Computed values

| crystal | symmetry | system | method | remark | result | observed |
|---|---|---|---|---|---|---|
| MnCu2Al Heusler alloy | Fm-3m, No. 225 | - | r²SCAN | - | N(E) within ~0.2 eV of EF 0.312 states/eV per atom; mean Fermi velocity ⟨vF⟩ 8.379 10⁵ m/s; spin polarization ratio near the Fermi energy -10.33 %; largest local spin magnetic moment μ_spin 3.863 μB | ordered moment = 4 μB (Heusler, for Mn) |
| amorphous aluminum-nitrogen-oxygen (42.9 at.% Al, 14.3 at.% N and 42.9 at.% O) | - | P_Al, average over sites | HSE06 | this method missed its lab check in oxides; a learned potential made the glass | vertical trap level above the valence band edge for q = -1 → 0 2.18 eV; E_CBM − ε_vert(-1→0) 2.39 eV | - |